Simulation summary

Sr2RhPt3In4 intermetallic in P-4m2 was studied in DFT-r2SCAN, where its interband part of Im ε(ω) at a photon energy of 3 eV equals 7.2 and its interband part of Im ε(ω) at a photon energy of 5 eV equals 5.6.
VMgSi2O6 in C2/c was studied in r2SCAN+U and HSE06, where its highest polar longitudinal optical phonon frequency equals 1149 cm-1.
Within DFT-r2SCAN, barium bismuth oxide (BaBi2O6) in P-31m is found to have a shear elastic modulus of 32.0 GPa, a Young's modulus (Y) of 84.2 GPa, a Poisson's ratio of 0.32, a ρ_calc of 6.87 g/cm3, a bulk modulus of 69.8 GPa and an elastic anisotropy index Aᵁ of 1.1.
InGa4As3Sb2 in Imm2 was studied in DFT-HSE06, where its calculated bandgap equals 0.5 eV.